{"compound": "amorphous As40Ge18Se42", "method": "r2SCAN", "remark": "a learned potential made the glass", "static dielectric constant": 11.696}
{"compound": "As25Se70S5 glass (at.%)", "method": "r2SCAN", "remark": "a learned potential made the glass", "static dielectric constant": 10.070}